Computed values

Crystal & Symmetry & System & Theory & Result \\
\hline
(10$\bar{1}$0) hexagonal GaRhZr surface & No. 189 & top layer Ga, then Rh and, on the other side, top layer GaRhZr, then Ga & r2SCAN & mean surface energy 1.92 J/m²; mean tensile surface stress averaged over directions 1.5 N/m \\
orthorhombic Au$_4$Sc$_3$Sn$_4$ & No. 71 & - & r2SCAN & plasma frequency 2.85 eV; rms Fermi velocity 4.78 ×10⁵ m/s; resistivity times mean free path 32.4 ×10⁻¹⁶ Ω m²; lowest plasma frequency 2.13 eV; highest plasma frequency 3.78 eV; resistivity times mean free path along best axis 21.7 ×10⁻¹⁶ Ω m² \\